Calculated properties

According to DFT-r2SCAN, TiRuSb in Pnma has a reflectance at 450 nm of 52 %, a reflectance at 550 nm of 55 %, a reflectance at 633 nm of 53 % and a reflectance at 650 nm of 53 %.